First-principles data

TiSiO4 in P21/c by DFT-PBEsol => unit cell volume (Z = 2) 108.4 Å³, volume per atom 9.035 Å³
CsNbB2O6 in Cm by DFT-r2SCAN => unit cell volume (Z = 2) 297.6 Å³
BaAs₂F₈ in C2/m by SevenNet-l3i5+D3(BJ) (machine-learned potential) => unit cell volume (22 atoms) 326.0 Å³
Li₄CoCuIn₂ in R3m by DFT-PBEsol => unit cell volume (hexagonal axes) 351.7 Å³, number of atoms in the cell 24